Calculated properties

DFT-r2SCAN run on TiAl3 (space group P63/mmc) finished: absorptive part of the interband relative permittivity at 0.5 eV = 41, absorptive part of the interband relative permittivity at 0.75 eV = 36, absorptive part of the interband relative permittivity at 1 eV = 29, absorptive part of the interband relative permittivity at 1.25 eV = 26, absorptive part of the interband relative permittivity at 1.5 eV = 24, absorptive part of the interband relative permittivity at 2 eV = 21
DFT-r2SCAN run on Mg8Zn2Ga3 (space group Cmmm, orthorhombic) finished: absorptive part of the interband relative permittivity at 3 eV = 11, absorptive part of the interband relative permittivity at 5 eV = 2.0
DFT-r2SCAN run on ScHf2Zr4 (space group R-3m, rhombohedral) finished: absorptive part of the interband relative permittivity at 0.5 eV = 62, absorptive part of the interband relative permittivity at 0.75 eV = 53, absorptive part of the interband relative permittivity at 1 eV = 46, absorptive part of the interband relative permittivity at 1.25 eV = 35, absorptive part of the interband relative permittivity at 1.5 eV = 30, absorptive part of the interband relative permittivity at 2 eV = 26
DFT-r2SCAN run on SrMg11Ni (space group C2/m, monoclinic) finished: absorptive part of the interband relative permittivity at 3 eV = 5.7, absorptive part of the interband relative permittivity at 5 eV = 1.4
DFT-r2SCAN run on MgAg6Zn5 (space group Immm, orthorhombic) finished: absorptive part of the interband relative permittivity at 3 eV = 11, absorptive part of the interband relative permittivity at 5 eV = 2.8
DFT-r2SCAN run on BaIr2PdGa4 (space group R-3m, rhombohedral) finished: absorptive part of the interband relative permittivity at 0.5 eV = 45, absorptive part of the interband relative permittivity at 0.75 eV = 30, absorptive part of the interband relative permittivity at 1 eV = 30, absorptive part of the interband relative permittivity at 1.25 eV = 26, absorptive part of the interband relative permittivity at 1.5 eV = 26, absorptive part of the interband relative permittivity at 2 eV = 15
DFT-r2SCAN run on TiNiIrGa (space group I-4m2, tetragonal) finished: absorptive part of the interband relative permittivity at 0.5 eV = 40, absorptive part of the interband relative permittivity at 0.75 eV = 31, absorptive part of the interband relative permittivity at 1 eV = 29, absorptive part of the interband relative permittivity at 1.25 eV = 30, absorptive part of the interband relative permittivity at 1.5 eV = 31, absorptive part of the interband relative permittivity at 2 eV = 26
r2SCAN+rVV10 run on Sr2Y4Sb3N2 (space group I4/mmm, tetragonal) finished: absorptive part of the interband relative permittivity at 0.5 eV = 5.6, absorptive part of the interband relative permittivity at 0.75 eV = 6.5, absorptive part of the interband relative permittivity at 1 eV = 4.8, absorptive part of the interband relative permittivity at 1.25 eV = 4.5, absorptive part of the interband relative permittivity at 1.5 eV = 5.5, absorptive part of the interband relative permittivity at 2 eV = 6.0
DFT-r2SCAN run on HfTaNiP (space group P2_1/m, monoclinic) finished: absorptive part of the interband relative permittivity at 0.5 eV = 40, absorptive part of the interband relative permittivity at 0.75 eV = 32, absorptive part of the interband relative permittivity at 1 eV = 27, absorptive part of the interband relative permittivity at 1.25 eV = 21, absorptive part of the interband relative permittivity at 1.5 eV = 18, absorptive part of the interband relative permittivity at 2 eV = 17
DFT-r2SCAN run on Ca2Rh4ZnAs3 (space group P-4m2, tetragonal) finished: absorptive part of the interband relative permittivity at 3 eV = 8.4, absorptive part of the interband relative permittivity at 5 eV = 5.6
r2SCAN+rVV10 run on KLiLaTe4 (space group P4/nmm, tetragonal) finished: absorptive part of the interband relative permittivity at 0.5 eV = 17, absorptive part of the interband relative permittivity at 0.75 eV = 8.3, absorptive part of the interband relative permittivity at 1 eV = 4.2, absorptive part of the interband relative permittivity at 1.25 eV = 2.2, absorptive part of the interband relative permittivity at 1.5 eV = 1.5, absorptive part of the interband relative permittivity at 2 eV = 1.2
DFT-r2SCAN run on ZrAg2 (space group I4/mmm, tetragonal) finished: absorptive part of the interband relative permittivity at 0.5 eV = 26, absorptive part of the interband relative permittivity at 0.75 eV = 32, absorptive part of the interband relative permittivity at 1 eV = 32, absorptive part of the interband relative permittivity at 1.25 eV = 29, absorptive part of the interband relative permittivity at 1.5 eV = 29, absorptive part of the interband relative permittivity at 2 eV = 23